Al2Ta3C in P4_132, no. 213; r²SCAN; E_form: -0.5 eV/atom